Crystal, Space group, Case, Method, Result
thallium indium molybdenum oxide (TlInMo2O8), "Pnma, orthorhombic", -, DFT-r2SCAN, volume per atom 16.5 A^3/atom
CdMgSTe, Pmm2, -1.5% biaxial strain in the (100) plane, DFT-HSE06, computed minimum vertical band gap 1.810 eV